TlNaO$_2$ (space group R$\bar{3}$m, no. 166) | r2SCAN | strongest IR peak position: 269 cm^-1 | IR intensity of the most intense mode: 1633 km/mol | total infrared intensity: 2042 km/mol | wavenumber of the highest-lying longitudinal polar phonon: 468 cm^-1
Ca$_2$Sr$_2$SbAsO (space group I4mm, no. 107) | r2SCAN and r2SCAN+rVV10 | high-frequency dielectric constant: 7.08 | ionic dielectric constant: 10.2 | refractive index (RI): 2.66 | double refraction: 0.106 | reflectance R (hν < E$_g$): 0.206 | high-frequency polarizability α$_∞$: 29.0 Å³ per formula unit